With r2SCAN meta-GGA, we obtain for LiSc3Pa3S8 [R-3m] a free-carrier plasma frequency of 2.91 eV, a Fermi velocity vF (rms) of 5.14 ×10⁵ m/s, a bulk resistivity × electron mean free path of 32.1 ×10⁻¹⁶ Ω m², a minimum plasma frequency of 2.67 eV, a maximum Drude plasma frequency of 3.03 eV and a product of resistivity and electron mean free path along the most favourable axis of 30.6 ×10⁻¹⁶ Ω m².

With r2SCAN meta-GGA, we obtain for triclinic bismuth magnesium titanate [P1] an electron polaron coupling constant α of 1.83, an e⁻ polaron binding energy of 93 meV, a polaron effective mass m*p (electron) of 0.54 m₀ and a mean polar LO phonon energy of 50 meV.

With HSE06 hybrid DFT, we obtain for monoclinic Rb2TlGe2Cl7 [C2/m] a theoretical minimum direct energy gap of 2.25 eV, a theoretical band gap with SOC of 2.18 eV and a theoretical min. direct gap (incl. SOC) of 2.20 eV.

With r2SCAN with HSE06 band edges, we obtain for Tb on the Ca site (Tb_Ca) in trigonal CaTiTeO6 [P312] (at the chemical potential limit most favorable to the defect) an E_form at the VBM (q = +1) of -2.73 eV.